BeYKF₆ in No. 11, gap: G0W0 / G₀W₀@r²SCAN / calculated minimum direct G0W0 band gap without excitonic effects 12.44 eV